First-principles data

BaSrMgMoO6 (#216) by HSE06 hybrid DFT => volume of the conventional unit cell (40 atoms) 509.0 Å³
Sc3InGa2Al4N10 (C2) by HSE06 hybrid DFT => unit cell volume (40 atoms) 487.7 Å³, volume per atom 12.19 Å³